Computed values

La<sub>2</sub>Ti<sub>3</sub>VO<sub>10</sub> (space group C222) was studied in r2SCAN+U, where its formation energy relative to the convex hull equals 68 meV atom⁻¹, its N(E<sub>F</sub>) equals 0.07 per eV per atom, its unrenormalised electronic heat capacity coefficient equals 2.9 mJ/(mol K²) and its volumetric mass density equals 5.53 g/cc.
Ba2Sc2Sn2O (space group I4/mmm) was studied in r2SCAN, where its formation energy relative to the convex hull equals 18 meV atom⁻¹, its cohesive energy equals 4.56 eV per atom, its N(E<sub>F</sub>) equals 0.008 per eV per atom, its unrenormalised electronic heat capacity coefficient equals 0.133 mJ/(mol K²), its volumetric mass density equals 5.27 g/cc and its SOC-corrected formation energy equals -1.494 eV per atom.
Within r2SCAN, Pd<sub>6</sub>CuSb (space group C2/m) is found to have a formation energy relative to the convex hull of 18 meV atom⁻¹, a cohesive energy of 4.13 eV per atom, a N(E<sub>F</sub>) of 0.41 per eV per atom, an unrenormalised electronic heat capacity coefficient of 7.68 mJ/(mol K²), a volumetric mass density of 11.28 g/cc and a SOC-corrected formation energy of -0.244 eV per atom.
V<sub>12</sub>PtSi<sub>3</sub> (space group Pmmm) was studied in r2SCAN, where its formation energy relative to the convex hull equals 0.0 meV atom⁻¹, its cohesive energy equals 5.24 eV per atom, its N(E<sub>F</sub>) equals 0.98 per eV per atom, its unrenormalised electronic heat capacity coefficient equals 36.8 mJ/(mol K²), its volumetric mass density equals 7.10 g/cc and its SOC-corrected formation energy equals -0.510 eV per atom.